Simulation summary

With r2SCAN+rVV10, we obtain for a Rb4P21I(010) slab (space group Cmcm) (outermost layer a half-occupied layer of Rb, subsurface P, from the bulk band edges) a surface IP of 4.27 eV.
Calculations on the (120) face of magnesium zinc sulfide MgZn4S5 (space group I-4) with r²SCAN yield a surface IP of 6.40 eV.
Calculations on a Ba2GeSb4S10(001) slab (space group P42/mbc) (outermost layer 2 S, subsurface Sb4S2, from the bulk band edges) with HSE06 yield a surface IP of 6.01 eV.
With HSE12s, we obtain for the (010) face of rubidium copper vanadium sulfide Rb2CuVS4 (space group Fddd) (9.9 Å slab) a surface IP of 5.04 eV.
With HSE06, we obtain for the (01-12) face of silver manganese scandium sulfide Ag3MnSc3S8 (space group R-3m) (outermost layer S (out of AgMnScS4), subsurface S, from the bulk band edges) a surface IP of 6.17 eV.
Calculations on the (110) face of zinc iridium sulfide ZnIr2S4 (space group Fd-3m) (outermost layer S, subsurface Ir, from the bulk band edges) with r²SCAN yield a surface IP of 5.93 eV.
With r²SCAN, we obtain for the (001) face of strontium indium phosphide Sr3In2P4 (space group Pnnm) (6.4 Å slab) a surface IP of 3.95 eV.
With r²SCAN, we obtain for a Mg3SeS2(001) slab (space group Immm) (outermost layer a half-occupied layer of MgSe, subsurface S, from the bulk band edges) a surface IP of 5.61 eV.
With r2SCAN+D4, we obtain for the (010) surface of LiHTeO4 (space group Pc) a surface IP of 6.87 eV.
Calculations on the (10-10) face of strontium rhodium oxide SrRh2O6 (space group P-31m) (outermost layer a half-occupied layer of SrO2, subsurface Rh, from the bulk band edges) with r²SCAN yield a surface IP of 5.11 eV.
Calculations on a NaCdSbS3(001) slab (space group C2/c) (16.5 Å slab) with r²SCAN yield a surface IP of 5.05 eV.
With r2SCAN+rVV10, we obtain for a Pb3SI3Br(100) slab (space group P21/m) (outermost layer I, subsurface I and Pb, from the bulk band edges) a surface IP of 6.33 eV.
With HSE06, we obtain for a perovskite SrHfS3(010) slab (outermost layer S, subsurface Hf, from the bulk band edges) a surface IP of 6.93 eV.
With r²SCAN, we obtain for a sheet of ZrSnS2Se2 (remark: doubtful) an IP of 6.44 eV.
Calculations on an alpha-Al2O3(0001) slab with r²SCAN yield a surface IP of 6.63 eV.
Calculations on the neutral point defect Se_Pt in a sheet of hafnium tin platinum selenide HfSnPtSe6 (supercell size: 36 atoms) with HSE06 yield an IP of 6.37 eV.